Simulation summary

Within PBEsol + spin-orbit coupling, YTe₂ (yttrium telluride) [P4/nmm] is found to have an energy below which phonons contribute half of the electrical resistivity at 77 K of 9.3 meV.
Within r2SCAN, NiPdP [P-62m] is found to have an energy below which phonons contribute half of the electrical resistivity at 77 K of 10 meV.
Within PBEsol + spin-orbit coupling, the Ta-W compound Ta₃W [Immm] is found to have an energy below which phonons contribute half of the electrical resistivity at 77 K of 15 meV.
AuCu3-type In₃Y was studied in r2SCAN, where its energy below which phonons contribute half of the electrical resistivity at 77 K equals 11 meV.
Hf₅Ge₃ (hafnium germanide) [P6₃/mcm] was studied in r2SCAN, where its energy below which phonons contribute half of the electrical resistivity at 77 K equals 12 meV.
LaRhGe2 [Cmcm] was studied in r2SCAN, where its energy below which phonons contribute half of the electrical resistivity at 77 K equals 11 meV.
Within r2SCAN, the La-Zn compound LaZn₂ [Imma] is found to have an energy below which phonons contribute half of the electrical resistivity at 77 K of 8.5 meV.
DyCoC2 [Amm2] was studied in r2SCAN, where its energy below which phonons contribute half of the electrical resistivity at 77 K equals 16 meV.
Within PBEsol + spin-orbit coupling, InSb2Te4 [R-3m] is found to have an energy below which phonons contribute half of the electrical resistivity at 77 K of 9.1 meV.
Within r2SCAN, the La-Rh compound LaRh₃ [R3̄m] is found to have an energy below which phonons contribute half of the electrical resistivity at 77 K of 5.6 meV.
A15 W3Si [Pm-3n] was studied in PBEsol + spin-orbit coupling, where its energy below which phonons contribute half of the electrical resistivity at 77 K equals 16 meV.
Within PBEsol + spin-orbit coupling, ThP [Fm-3m] is found to have an energy below which phonons contribute half of the electrical resistivity at 77 K of 12 meV.
Within r2SCAN, TiCu2P2 [P-3m1] is found to have an energy below which phonons contribute half of the electrical resistivity at 77 K of 18 meV.
the Mo-Al compound MoAl₅ [P6₃22] was studied in r2SCAN, where its energy below which phonons contribute half of the electrical resistivity at 77 K equals 23 meV.
NiPt3Si4 [P21/m] was studied in r2SCAN, where its energy below which phonons contribute half of the electrical resistivity at 77 K equals 11 meV.
CaNi₂Ge₂ (calcium nickel germanide) [I4/mmm] was studied in r2SCAN, where its energy below which phonons contribute half of the electrical resistivity at 77 K equals 10 meV.
Within PBEsol + spin-orbit coupling, the Zr-Cu-Sn compound ZrCuSn₂ [P4/nmm] is found to have an energy below which phonons contribute half of the electrical resistivity at 77 K of 11 meV.